Calculated properties

Y5Rh5Ga (Cmcm, #63) by DFT-r2SCAN => EFG tensor eigenvalue Vzz for Ga 13.0 ×10²¹ V/m², (Vxx − Vyy)/Vzz at the Ga site 0.44, Ga NQCC (absolute value) 53.9 MHz, highest pure quadrupole resonance frequency of gallium 27.8 MHz